Simulation summary

r2SCAN+rVV10 predicts that Tl3AsSe3 (space group R3m) has a splitting of the top two valence bands of 0.00 eV.